DFT results

SbAsN$_2$O$_2$ (P1) by r²SCAN => volume of the unit cell (Z = 1) 104.1 Å³
β-Sn by PW91 => volume of the unit cell (4 atoms) 113.7 Å³, volume per atom 28.43 Å³